Computed values

Task: estimate the DFT-r2SCAN result for BiLa3O3 (C2/m).
Answer: unit-cell volume (28 atoms) 631.4 Å³

Q: What does PET-OMAD-S (machine-learned potential) give for Ti4PbN2 (Cmcm)?
A: The unit-cell volume (28 atoms) is 371.8 Å³.

Task: estimate the r²SCAN+rVV10 result for Bi2Sn2Te5 (P-3m1).
Answer: unit-cell volume 306.9 Å³ and number of atoms in the cell 9

Task: estimate the r²SCAN+rVV10 result for BiCsPb3 (I4mm).
Answer: unit-cell volume (10 atoms) 389.4 Å³